Calculated properties

Crystal & Space group & Method & Total-energy difference E(nonpolar reference) − E(polar) [meV per atom] \\
\hline
orthorhombic silver tin selenide Ag$_{2}$SnSe$_{3}$ & Cmc2$_{1}$, no. 36 & r²SCAN+rVV10 & 90.3 \\
orthorhombic strontium scandium indium telluride Sr$_{2}$ScInTe$_{5}$ & Cmc2$_{1}$, no. 36 & r²SCAN+rVV10 & 132 \\